{"formula": "Mg3BiN", "sg": "Pm-3m", "xc": "r2SCAN", "energy of formation [eV/atom]": -0.64}
{"formula": "Cs4RbNp3O12", "sg": "I4/mmm", "xc": "r2SCAN+U", "energy of formation [eV/atom]": -2.60}
{"formula": "LaYPd5Si2", "sg": "P4/mmm", "xc": "r2SCAN", "energy of formation [eV/atom]": -0.92}
{"formula": "rock-salt ZrC", "sg": "Fm-3m", "case": "nonmagnetic calculation", "xc": "r2SCAN", "energy of formation [eV/atom]": -1.00, "experiment": "ZrC (B1, Fm-3m): formation enthalpy -181.7 kJ/mol (298 K)"}
{"formula": "V3Rh3Pt2", "sg": "Pmmm", "xc": "r2SCAN", "energy of formation [eV/atom]": -0.51}
{"formula": "EuZnSn3", "sg": "I4mm", "xc": "r2SCAN+rVV10", "energy of formation [eV/atom]": -0.30}
{"formula": "AgHBr", "sg": "Fmmm", "xc": "r2SCAN+rVV10", "energy of formation [eV/atom]": -0.23}
{"formula": "Y6C2NTe3", "sg": "C2/m", "xc": "r2SCAN", "energy of formation [eV/atom]": -1.27}
{"formula": "ordered Mg0.25Cd0.75Te0.25S0.5Se0.25", "sg": "Pm", "xc": "PET-MAD-S 1.6 (machine-learned potential)", "energy of formation [eV/atom]": -0.91}
{"formula": "Cd3S2Se", "sg": "R3m", "xc": "r2SCAN", "energy of formation [eV/atom]": -0.80}
{"formula": "KZrSnF7", "sg": "Pmna", "xc": "r2SCAN", "energy of formation [eV/atom]": -3.42}
{"formula": "AlTeI", "sg": "Pbca", "xc": "HSE06", "energy of formation [eV/atom]": -0.70}
{"formula": "K2RaU2O7", "sg": "I4/mmm", "xc": "r2SCAN+U", "energy of formation [eV/atom]": -3.14}
{"formula": "SrVNO2", "sg": "P4mm", "xc": "r2SCAN", "energy of formation [eV/atom]": -2.38}
{"formula": "MoSnS4", "sg": "Pmmn", "xc": "r2SCAN+D3(BJ)", "energy of formation [eV/atom]": -0.46}
{"formula": "RuSbAs", "sg": "Pmn21", "xc": "r2SCAN", "energy of formation [eV/atom]": -0.35}
{"formula": "La3Au8Sn3", "sg": "Immm", "xc": "r2SCAN", "energy of formation [eV/atom]": -0.65}
{"formula": "Mo2Ni", "sg": "I4/mmm", "xc": "r2SCAN", "energy of formation [eV/atom]": 0.08}
{"formula": "Cu2ScTe3", "sg": "P21/m", "xc": "r2SCAN+rVV10", "energy of formation [eV/atom]": -0.61}
{"formula": "Pt4Zn3Ga", "sg": "I4/mmm", "xc": "HSE06", "remark": "doubtful: it includes the strain energy of another functional's geometry", "energy of formation [eV/atom]": -0.75}
{"formula": "In3Sn4", "sg": "I4/mmm", "xc": "r2SCAN", "energy of formation [eV/atom]": 0.14}
{"formula": "Ga3BN4", "sg": "Cm", "xc": "HSE06", "energy of formation [eV/atom]": -0.47}
{"formula": "Fr2Np2O7", "sg": "C2/m", "xc": "r2SCAN+U", "energy of formation [eV/atom]": -2.74}
{"formula": "MnCo2Pt9", "sg": "P4/mmm", "xc": "optB88-vdW", "remark": "doubtful: it includes the strain energy of another functional's geometry", "energy of formation [eV/atom]": -0.12}